Simulation summary

We ran r2SCAN on AgSiP (R3m, #160) (remark: signs depend on the cell's orientation) and found that its piezoelectric charge constant (d15) is -7.7 pC/N, its piezoelectric charge constant (d22) is 0.5 pC/N, its piezoelectric charge constant (d31) is -0.4 pC/N and its piezoelectric charge constant (d33) is 1.0 pC/N.
When CaYCuTe2S (Cmcm) is calculated with r2SCAN, the C44 is 25.2 GPa, the C55 is 24.8 GPa and the C66 is 36.4 GPa.